Computed values

We ran DFT-PBEsol on rhombohedral LaAlO$_{3}$ in R$\bar{3}$c and found that its unit cell volume (hexagonal axes, Z = 6) is 323.7 Å³ and its volume per atom is 10.79 Å³.
When ZrMoN$_{2}$ in Pmm2 is calculated with SevenNet-0 (machine-learned potential), the unit cell volume (Z = 1) is 44.62 Å³.
When BaAgGe$_{3}$ in I4mm is calculated with rev-vdW-DF2, the unit cell volume is 241.9 Å³, the number of atoms in the cell is 10 and the volume per atom is 24.19 Å³.
When Ti$_{4}$Cd$_{5}$N$_{3}$ in P6$_{3}$/mmc is calculated with DFT-r2SCAN, the unit cell volume (24 atoms) is 351.4 Å³ and the volume per atom is 14.64 Å³.
We ran r²SCAN+rVV10 on Nd$_{7}$B$_{8}$C$_{8}$Te$_{2}$SeS$_{2}$ in P1 and found that its unit cell volume (56 atoms) is 854.6 Å³.
When K$_{2}$HSeI in P2$_{1}$/m is calculated with DFT (LDA), the unit cell volume is 292.3 Å³ and the number of atoms in the cell is 10.
When Ge6SSe2Te3 in C2/m is calculated with PET-OMAD-S (machine-learned potential), the unit cell volume (24 atoms) is 555.3 Å³ and the volume per atom is 23.14 Å³.
We ran DFT-PBE on ordered Sn$_{0.375}$Ge$_{0.625}$ in P3m1 and found that its unit cell volume (8 atoms) is 229.7 Å³.